Q: What does DFT (r2SCAN) give for GdHg$_{3}$ (P6$_{3}$/mmc)?
A: The bulk modulus K is 67 GPa.

Task: estimate the DFT (PBEsol) result for CaYSe$_{2}$ (P4/mmm).
Answer: bulk modulus K 70 GPa

Task: estimate the DFT (r2SCAN) result for Mg$_{14}$HfZr (Pm).
Answer: bulk modulus K 47 GPa

Task: estimate the DFT (r2SCAN) result for Mg8Sn3Si (Pm-3m).
Answer: bulk modulus K 49 GPa

Task: estimate the PET-MAD-S 1.6 (machine-learned potential) result for MgPd$_{5}$Cd$_{2}$ (I4/mmm) (same cell size and shape as MgPd$_{5}$Zn$_{2}$).
Answer: bulk modulus K 199 GPa

Q: What does DFT (PBEsol) give for Ga4Al2BSb7 (R3m)?
A: The bulk modulus K is 56 GPa.

Q: What does DFT (PBEsol) give for ZnInGaSnN$_{4}$ (Pm)?
A: The bulk modulus K is 147 GPa.

Q: What does DFT (r2SCAN) give for YPd$_{2}$Al$_{5}$ (Immm)?
A: The bulk modulus K is 109 GPa.

Q: What does PET-OMat-S (machine-learned potential) give for MgGa$_{2}$Ge (P4/mmm) (remark: doubtful: it relaxed to a cell whose proportions differ from the given one's by over 8%)?
A: The bulk modulus K is 57 GPa.

Task: estimate the DFT (r2SCAN) result for ScTi$_{3}$N$_{4}$ (R$\bar{3}$m).
Answer: bulk modulus K 274 GPa

Task: estimate the vdW-DF-C09 result for Sc$_{2}$RuPd (Fm$\bar{3}$m).
Answer: bulk modulus K 145 GPa

Task: estimate the DFT (r2SCAN) result for Ir$_{2}$AuB$_{2}$ (I4/mmm).
Answer: bulk modulus K 224 GPa